r2SCAN+rVV10 gives Tl2Se3O9 [No. 14] a CBM effective mass of 1.90 m₀.
r²SCAN predicts that GaPt6Sc [No. 123] has an E_form of -0.80 eV per atom.
r2SCAN+rVV10 gives HgKSbSe3 [No. 11] a volume of 30.0 A^3/atom.
r2SCAN with HSE06 band edges predicts that Re on a β-Ga2O3(001) substrate (remark: this method failed its lab check) has an n-type Schottky barrier of 0.62 eV and a p-type Schottky barrier of 3.57 eV.
r2SCAN+U gives UTlNaBr6 [No. 163] an opposite-spin valence band edge below the VBM of 0.37 eV and an opposite-spin conduction band edge above the CBM of 1.01 eV.
LDA gives In3MgRh [No. 221] a density of states N(E) averaged over approximately EF ± 0.2 eV of 0.472 states/eV per atom.
r²SCAN gives Sr(IO3)2·H2O [No. 15] (remark: has imaginary modes; without LO-TO splitting) a highest-frequency Γ mode without LO–TO splitting of 3590 cm⁻¹.
Experiment gives YNi2B2C (I4/mmm) a bulk modulus of 200 GPa (298 K, compression under pressure). r²SCAN predicts that YNi2B2C [I4/mmm] has a ΔVZP/V_static of 0.75 % of volume, a volume V at T = 300 K of 10.86 A^3/atom, a mass density at 300 K of 6.11 g/cm3, a static-lattice bulk modulus of 194 GPa, a bulk modulus B at 0 K of 188 GPa and a bulk modulus B at 300 K of 186 GPa.
r²SCAN gives NiMoCaP2 [No. 119] an ε2^inter(0.5 eV) of 20, an ε2^inter(0.75 eV) of 19, an ε2^inter(1 eV) of 18, an ε2^inter(1.25 eV) of 18, an ε2^inter(1.5 eV) of 16 and an ε2^inter(2 eV) of 16.
GGA-PBEsol predicts that NaBO2 [No. 9] has a CBM effective mass of 0.60 m₀.
PET-OMat-S (machine-learned potential) gives Hg2Cd3SeTe4 [No. 160] a C44 of 12.40 GPa, a Hill-averaged Poisson ratio of 0.319, a longitudinal wave velocity of the polycrystalline aggregate of 2.923 km/s, a transverse acoustic velocity vT in polycrystalline form of 1.506 km/s and a Debye temperature from elastic constants of 153.1 K.
r2SCAN shifted to the HSE06 gap gives Hf3N4 [No. 12] a calculated absorption onset energy minus bandgap of 0.26 eV, a direct absorption edge (α = 10 μm⁻¹) of 2.74 eV, a direct-transition absorption coefficient α(589 nm) of 0.93 per μm and an ideal solar cell efficiency for a 0.5 μm thick absorber with direct absorption only of 17.7 %.
r²SCAN gives Ga4InPt3Ba2 [No. 115] a width of the hyperbolic frequency range of 0.00 eV and an average interband dielectric loss factor ε″ over the 800–2500 nm band of 34.
Measurements on NaBF4 (Cmcm) find a formation enthalpy of -1844.7 kJ/mol (298 K). r²SCAN gives ferruccite (NaBF4) [No. 63] an E_form of -3.18 eV per atom.
r²SCAN gives Zn4AuTi [No. 191] a CIELAB lightness L* of 73, an a* of 1, a CIELAB b* of 5 and a C* of 6.
HSE gives Cu3AgTiTe4 [I222] (-2.4% biaxial strain in the (001) plane) a calculated smallest valence-to-conduction band gap at the same k-point of 1.701 eV.
r²SCAN gives CrB-type AlHf [No. 63] a main component Vzz of the EFG tensor at Hf of -22.5 ×10²¹ V/m², an EFG asymmetry parameter η at the Hf site of 0.45, an absolute value of the nuclear quadrupole coupling constant of hafnium of 1829 MHz, a highest zero-field quadrupole resonance frequency of the Hf nuclei of 384 MHz, a main component Vzz of the EFG tensor at Al of 2.05 ×10²¹ V/m² and an EFG asymmetry parameter η at the Al site of 0.26.
r2SCAN+U+rVV10 gives VNaK3Br6 [No. 166] a CBM effective mass of 0.45 m₀.
r²SCAN predicts that In3AsSb2 [No. 164] (uniaxial [0001] strain of +1.6%, laterally clamped) has an average nearest-neighbor distance of 2.955 Å, a minimum first-shell coordination distance d_min of Sb of 3.016 Å and a longest Sb–X distance (X = first-shell neighbor) of 3.125 Å.
r²SCAN predicts that SnAg2CdS4 [No. 82] has a hole effective mass mh* harmonically averaged over directions of 0.397 m₀.
r²SCAN gives Cu2Pt7La3 [No. 166] a ρλ figure of merit along the worst transport axis of 22.7 ×10⁻¹⁶ Ω m².
GGA-PBEsol predicts that Hg2Mg2Se3Te [No. 160] ((11-20) plane strained biaxially by +2%) (remark: without LO-TO splitting) has a highest-frequency Γ mode without LO–TO splitting of 292 cm⁻¹.
HSE gives C14H8Cd3N10S6 [No. 2] a calculated bandgap of 3.68 eV.
GGA-PBEsol predicts that Cu3TeO3F3 [No. 146] has a density of states N(E) averaged over approximately EF ± 0.2 eV of 0.539 states/eV per atom, an electron spin polarization in an energy window around EF of -78.33 % and a largest atomic spin magnetic moment of 0.575 μ_B.